Calculated properties

* Ag₂HgS₂SnTe₂ (C2), Te-site vacancy, defect formation energy minimized over growth conditions: r2SCAN+rVV10 with HSE06 band edges (remark: further charges may be stable) formation energy with Fermi level at valence band top (charge 0) 1.11 eV
* Al₂FeMnPt₂Ti₂ (P4̄m2): DFT-LDA density of states within about 0.4 eV of the Fermi level 0.522 states/eV per atom, spin polarisation near the Fermi level 18.92 %, largest spin moment on one atom 1.075 μB